Computed values

W2NbC2Si (space group Cm, #8)
functional: PBEsol+DMFT
Sommerfeld parameter γ: 8.634 mJ/(mol K²)